non-crystalline Bi0.5Pb0.5O1.25 / r²SCAN+rVV10 (remark: a learned potential made the glass; the cells have voids) / vibrational entropy at 300 K: 3.94 k_B per atom / ZPE: 44.1 meV per atom
non-crystalline silicon boron oxynitride (B/(Si+B) = 0.22, N/(N+O) = 0.16) / r²SCAN+rVV10 (remark: a learned potential made the glass) / vibrational entropy at 300 K: 1.53 k_B per atom / ZPE: 111 meV per atom
amorphous HfO2 / r²SCAN+rVV10 (remark: a learned potential made the glass) / vibrational entropy at 300 K: 2.44 k_B per atom / ZPE: 67.5 meV per atom
amorphous Hf51Al49 oxide / r²SCAN+rVV10 (remark: a learned potential made the glass) / vibrational entropy at 300 K: 2.03 k_B per atom / ZPE: 78.0 meV per atom
non-crystalline hafnium aluminum oxynitride (Al/(Hf+Al) = 0.27, N/(N+O) = 0.17) / r²SCAN+rVV10 (remark: a learned potential made the glass) / vibrational entropy at 300 K: 2.24 k_B per atom / ZPE: 73.3 meV per atom
non-crystalline Ge0.4Te0.27S0.33 / r²SCAN+rVV10 (remark: a learned potential made the glass) / vibrational entropy at 300 K: 4.56 k_B per atom / ZPE: 31.3 meV per atom
non-crystalline Si–N (56 at.% Si and 44 at.% N, 2.608 g/cm3) / r²SCAN+rVV10 (remark: a learned potential made the glass) / vibrational entropy at 300 K: 1.50 k_B per atom / ZPE: 95.6 meV per atom
non-crystalline Ge0.24As0.07Te0.29Se0.4 / r²SCAN+rVV10 (remark: a learned potential made the glass) / vibrational entropy at 300 K: 5.18 k_B per atom / ZPE: 25.0 meV per atom
non-crystalline silicon calcium oxynitride (Ca/(Si+Ca) = 0.44, N/(N+O) = 0.31) / r²SCAN+rVV10 (remark: a learned potential made the glass) / vibrational entropy at 300 K: 1.91 k_B per atom / ZPE: 88.4 meV per atom
amorphous Ta52Ga26Bi22 oxide / r²SCAN+rVV10 (remark: a learned potential made the glass) / vibrational entropy at 300 K: 2.65 k_B per atom / ZPE: 67.4 meV per atom
a-Co0.73Nb0.14Fe0.13 / r²SCAN (remark: a learned potential made the glass) / vibrational entropy at 300 K: 3.64 k_B per atom / ZPE: 35.5 meV per atom
non-crystalline B0.69N0.31 (2.935 g/cm3) / r²SCAN+rVV10 (remark: a learned potential made the glass) / vibrational entropy at 300 K: 0.684 k_B per atom / ZPE: 139 meV per atom
amorphous La50Nb24Zr21Hf5 oxide / r²SCAN+rVV10 (remark: a learned potential made the glass) / vibrational entropy at 300 K: 2.71 k_B per atom / ZPE: 60.9 meV per atom
a-Mg0.6Ni0.21Al0.19 / r²SCAN (remark: a learned potential made the glass) / vibrational entropy at 300 K: 3.55 k_B per atom / ZPE: 37.7 meV per atom
amorphous Si66Ca34 oxynitride with 7% N / r²SCAN+rVV10 (remark: a learned potential made the glass) / vibrational entropy at 300 K: 1.94 k_B per atom / ZPE: 92.2 meV per atom
non-crystalline Ta0.58Pb0.31Al0.11O1.925 / r²SCAN+rVV10 (remark: a learned potential made the glass) / vibrational entropy at 300 K: 2.81 k_B per atom / ZPE: 66.3 meV per atom
non-crystalline In0.55Ga0.45Ox / r²SCAN+rVV10 (remark: a learned potential made the glass) / vibrational entropy at 300 K: 2.53 k_B per atom / ZPE: 64.9 meV per atom
non-crystalline Sn0.45Zn0.4W0.15O1.75 / r²SCAN+rVV10 (remark: a learned potential made the glass) / vibrational entropy at 300 K: 2.56 k_B per atom / ZPE: 66.8 meV per atom
non-crystalline Al0.56Hf0.34Ti0.1O1.72 / r²SCAN+rVV10 (remark: a learned potential made the glass) / vibrational entropy at 300 K: 1.92 k_B per atom / ZPE: 80.8 meV per atom
amorphous Al56Si44 oxynitride with 44% N / r²SCAN+rVV10 (remark: a learned potential made the glass) / vibrational entropy at 300 K: 1.43 k_B per atom / ZPE: 100 meV per atom
amorphous Si58Ca16Ti15B11 oxide / r²SCAN+rVV10 (remark: a learned potential made the glass; the cells have voids) / vibrational entropy at 300 K: 1.89 k_B per atom / ZPE: 96.8 meV per atom
non-crystalline Ge–P–Se (30 at.% Ge, 10 at.% P and 60 at.% Se) / r²SCAN+rVV10 (remark: a learned potential made the glass) / vibrational entropy at 300 K: 4.61 k_B per atom / ZPE: 30.8 meV per atom
non-crystalline Si–N (51.2 at.% Si and 48.8 at.% N, 3.1 g/cm3) / r²SCAN+rVV10 (remark: a learned potential made the glass) / vibrational entropy at 300 K: 1.34 k_B per atom / ZPE: 104 meV per atom
amorphous Sn10Te90 / r²SCAN+rVV10 (remark: a learned potential made the glass) / vibrational entropy at 300 K: 6.29 k_B per atom / ZPE: 15.6 meV per atom